Simulation summary

Task: estimate the rev-vdW-DF2 result for SnSi3O6 in R3 (R3 order with 50% unlike pairs).
Answer: energy relative to the R3 ordering with 46% unlike pairs -216.3 meV per atom